Simulation summary

formula, space group, theory, remark, result
ScNi2Si2, I4/mmm, PBE, -, conventional cell volume 140.1 Å³; number of formula units Z 2
Sm3Fe5O12 garnet, -, r²SCAN+U, -, conventional cell volume 1971 Å³; number of atoms in the cell 160
AlB4N5, I-4m2, HSE06, -, conventional cell volume 132.6 Å³; number of atoms in the cell 20; volume per atom 6.632 Å³
Mg5ZnO6, Amm2, rigid-ion Morse (force field), -, conventional cell volume (Z = 2) 268.9 Å³; volume per atom 11.21 Å³
LaRh3PtB, P6/mmm, r²SCAN, -, conventional cell volume 190.4 Å³; number of formula units Z 2; volume per atom 15.87 Å³
CoPdNi4, Cmmm, HSE06, doubtful: the cell isn't fully relaxed, conventional cell volume (Z = 2) 148.8 Å³
Mg2VO3, Fddd, HSE06, -, conventional cell volume 910.1 Å³; number of formula units Z 16
InSbF6, R-3, r²SCAN+rVV10, -, "conventional cell volume (hexagonal axes, 24 atoms) 367.7 Å³"
RbBeP, P-6m2, LDA, -, conventional cell volume 62.93 Å³; number of atoms in the cell 3; volume per atom 20.98 Å³
lanthanum niobate (LaNbO4), P-4m2, PBEsol, -, conventional cell volume (6 atoms) 74.15 Å³
yttrium disilicide (YSi2), I4/mmm, r²SCAN, -, conventional cell volume 132.2 Å³; number of atoms in the cell 6; volume per atom 22.04 Å³
CdHg4Te5, I-4m2, PBE, -, conventional cell volume 735.5 Å³; number of formula units Z 2; volume per atom 36.77 Å³
NiRu, R-3m, PET-OMat-S (machine-learned potential), -, conventional cell volume (hexagonal axes) 74.77 Å³; number of formula units Z 3
KLiTaNbO6, R3, PBEsol, -, conventional cell volume (hexagonal axes) 372.9 Å³; number of formula units Z 3
TiPt3Ga, C2/c, r²SCAN, -, conventional cell volume 300.8 Å³; number of atoms in the cell 20
Ru2CoAl2, I4/mmm, r²SCAN, -, conventional cell volume 133.1 Å³; number of formula units Z 2
Hg2GeBi4, P3m1, r²SCAN+rVV10, -, conventional cell volume 2185 Å³; number of atoms in the cell 70; volume per atom 31.22 Å³
PbNb2S6, P-31m, r²SCAN, -, conventional cell volume (9 atoms) 216.1 Å³; volume per atom 24.02 Å³
Al8BiAs7, F-43m, r²SCAN+rVV10, -, conventional cell volume 1519 Å³; number of atoms in the cell 64; volume per atom 23.74 Å³
LiNi5Ge3, P63/mcm, r²SCAN, -, conventional cell volume 211.7 Å³; number of atoms in the cell 18; volume per atom 11.76 Å³
CoNiSi, P63/mmc, PET-OMat-S (machine-learned potential), -, conventional cell volume 64.74 Å³; number of atoms in the cell 6
CeB2O4Cl, P-1, HSE06+D3, -, conventional cell volume (Z = 2) 208.8 Å³
barium diselenide (BaSe2), C2/c, r²SCAN, -, conventional cell volume (12 atoms) 404.7 Å³; volume per atom 33.72 Å³
hexagonal indium nitride, -, r²SCAN, -, conventional cell volume (4 atoms) 62.58 Å³
RbAgGaF6, C2, PET-MAD-S 1.6 (machine-learned potential), -, conventional cell volume (18 atoms) 321.7 Å³
MgScCu4, F-43m, HSE06, -, conventional cell volume 356.0 Å³; number of atoms in the cell 24
Nb3V3O8, P21/m, r²SCANh, -, conventional cell volume (Z = 2) 309.7 Å³; volume per atom 11.06 Å³
CoPt3Cu2, Cmmm, r²SCAN, -, conventional cell volume (24 atoms) 324.0 Å³; volume per atom 13.50 Å³
In4GaP5, C2, HSE06, -, conventional cell volume 980.8 Å³; number of formula units Z 4
mercury chromium sulfide (HgCr2S4), Fd-3m, B3LYP, -, conventional cell volume (56 atoms) 1141 Å³
C14H18Cu2Cl4N2, C2/m, SevenNet-l3i5+D3(BJ) (machine-learned potential), doubtful: it relaxed to a cell whose proportions differ from the given one's by over 8%, conventional cell volume (Z = 2) 806.8 Å³
xenon (Xe), Im-3m, rVV10, -, conventional cell volume 110.4 Å³; number of atoms in the cell 2